Task: estimate the GFN1-xTB (tight binding) result for rhombohedral AlAsInP (R3m).
Answer: unit-cell volume (hexagonal axes) 283.0 Å³, number of formula units Z 3 and volume per atom 23.58 Å³

Q: What does LDA give for rhombohedral GeP (R-3m)?
A: The unit cell volume (hexagonal axes) is 248.6 Å³ and the number of formula units Z is 6.

Q: What does MACE-MPA-0 (machine-learned potential) give for triclinic CdHg5S2Se4 (P1)?
A: The unit-cell volume (Z = 1) is 354.8 Å³.

Task: estimate the r2SCAN result for rhombohedral Sc-Pt-Cu-Ag compound Sc4PtCu2Ag (R-3m).
Answer: conventional cell volume (hexagonal axes) 429.6 Å³ and number of formula units Z 3